Crystal	Symmetry	Theory	Calculated band gap, with any spin-orbit shift, less the depth of the self-trapped hole's level [eV]
K2VSeO5F	P21/c, monoclinic	derived from HSE06, and from the study of self-trapping (r2SCAN, with the carrier's self-interaction removed), with any spin-orbit correction	2.10